Simulation summary

CsTaCl6 (cesium hexachlorotantalate) (space group C2/m); PBEsol; static ε_r: 7.0
CuF4Sr (space group I4/mcm), (112)-oriented surface, terminated by F over 2 F, F and Sr2Cu2; r2SCAN; surface relaxation Δz of the outer F atoms (relative to the slab center, outward positive): -0.11 Å
high-pressure delta-vanadium pentoxide, temperature: 900, bands: hse06, carriers: electrons, doping: 19; strained cells' stresses (r²SCAN+rVV10); longitudinal elastic stiffness given to AMSET: 237 GPa
Ca2Lu3N5Zn2 (space group I4/mmm); r²SCAN, from the Fermi surface; mean free-carrier plasma frequency ω_pl: 3.17 eV
CuZnGaS3 (space group P21); r2SCAN; shear modulus G: 38 GPa; Young modulus: 98 GPa
Se5Te (space group C2), H_i defect, Δμ at the growth limit of lowest defect ΔH_f; r²SCAN+rVV10 with HSE06 band edges; formation energy with the Fermi level at midgap: 1.60 eV
Pt2S6Sn (space group C2/m), V_Sn defect; r²SCAN+rVV10 with HSE06 band edges (remark: further charges may be stable); ZPL (h⁺ capture at q = -2): 1.32 eV; structural relaxation energy after a defect of charge -2 captures a hole: 0.17 eV; avg. phonon energy (h⁺ capture at q = -2): 19 meV; lower-bound estimate of the Huang–Rhys parameter S for hole trapping in charge state -2: 9.4; classical energy barrier for hole capture by multiphonon emission at charge -2: 1.89 eV; vertical emission energy for radiative hole capture by the -2 state: 1.15 eV
Ag3S8Sc3V (space group R-3m); PBEsol; magnetic moment per atom: 0.07 μ_B/atom